Calculated properties

## Ni2PdP (space group Cmcm)
r²SCAN results
remark: metallic, and in good metals electrons carry most of the heat
bulk over shear modulus: 2.99
longitudinal sound speed: 5.71 km/s
transverse sound speed: 2.74 km/s
mean sound speed: 3.09 km/s
Debye temperature: 403 K
minimum lattice thermal conductivity: 1.2 W/(m K)

## hexagonal AgCuGa2O4 (space group P-6m2), (11-20) face, AgCuGa2O4 termination above AgCuGa2O4
r²SCAN results
tensile surface stress averaged over directions: 0.8 N/m